Simulation summary

Ba2NiPtO6 (space group P-3m1) by r2SCAN+U (remark: elastically unstable) -> elastic stiffness constant C11 151 GPa, elastic stiffness constant C12 55.9 GPa, elastic stiffness constant C13 32.5 GPa, elastic stiffness constant C33 244 GPa, elastic stiffness constant C44 -1.2 GPa, elastic stiffness constant C14 2.3 GPa
LiCd2GaS4 (space group I-42m) by r²SCAN -> K_0 52 GPa